Simulation summary

Mg6RhSb2 (space group No. 189) by DFT-r2SCAN => nearest neighbours (Mg–Rh) 2.71 Å, nearest neighbours (Mg–Sb) 2.88 Å
TmCo2B2C (space group No. 139) by DFT-r2SCAN => nearest neighbours (B–C) 1.50 Å, nearest neighbours (Co–B) 2.07 Å, nearest neighbours (Tm–C) 2.43 Å
NbSBr3 (space group No. 15) by r2SCAN+rVV10 => nearest neighbours (S–S) 2.03 Å, nearest neighbours (Nb–S) 2.44 Å, nearest neighbours (Nb–Br) 2.51 Å
Te2SeO7 (space group No. 31) by r2SCAN+rVV10 => nearest neighbours (Se–O) 1.63 Å, nearest neighbours (Te–O) 1.90 Å